| Crystal | Space group | Functional | Result |
|---|---|---|---|
| NiPt6Ge | Fmmm | r2SCAN meta-GGA | site moments (Ni) 0.80 μB |
| Sc8In2Ga intermetallic | Immm, No. 71 | r2SCAN meta-GGA | site moments (In) -0.08 μB; site moments (Ga) -0.04 μB |
| Y12ZrIn3 intermetallic | P4/mmm, No. 123 | r2SCAN meta-GGA | site moments (Zr) -0.57 μB |
| NiFe2Ti3P6O24 | P1, No. 1 | r²SCAN+U | site moments (Ni) -1.73 μB |
| Sr6Ca2MnFe7O24 | Cmm2 | r²SCAN+U | site moments (Mn) 2.83 μB |
| Ba8RhIn2 intermetallic | C2/m, No. 12 | r2SCAN meta-GGA | site moments (Rh) -0.11 μB |
| Ni7RhPt2 intermetallic | P-1, No. 2 | r2SCAN meta-GGA | site moments (Rh) 0.57 μB; site moments (Pt) 0.28 μB |
| ScCo4Ru intermetallic | F-43m, No. 216 | r2SCAN meta-GGA | site moments (Sc) -0.32 μB; site moments (Co) 1.92 μB; site moments (Ru) 1.48 μB |